Calculated properties

Crystal	Symmetry	Theory	Result
chalcopyrite Ga0.5Al0.5N	-	PBEsol	transverse speed of sound in a polycrystal 4.868 km/s; elastic Debye temperature 726.0 K
AgAuF4	C2/m	r²SCAN	magnetic moment 0.00 μB/atom
Na3TiCl6	P21/c	PBE	density 2.29 g/cm³; energy above competing phases 28 meV/atom; cohesive energy 3.46 eV/atom
TiCuAl4	I4/mmm	r²SCAN	volume 18.5 Å³/atom